Computed values

When Al2BiSe4 in P4/nnc is calculated with HSE06, the ε∞ is 6.93, the RI is 2.63, the birefringence is 0.167, the below-gap reflectance is 0.202 and the αe is 30.0 Å³ per formula unit.
When SrRhPdGa2 in I-4m2 is calculated with r2SCAN, the principal EFG component Vzz at the Pd site is 3.08 ×10²¹ V/m², the EFG asymmetry (Pd) is 0.00, the Pd quadrupolar coupling magnitude is 49.2 MHz, the highest Pd NQR frequency is 14.8 MHz, the principal EFG component Vzz at the Ga site is -2.27 ×10²¹ V/m² and the EFG asymmetry (Ga) is 0.18.
When CrZrTe4 in P2/m is calculated with r2SCAN + SOC, the spin part of the magnetisation is 0.18 T.
When CeIO in P4/nmm is calculated with r2SCAN+rVV10, the depth of the opposite-spin VBM below the overall VBM is 2.37 eV and the opposite-spin CBM relative to the overall CBM is 0.58 eV.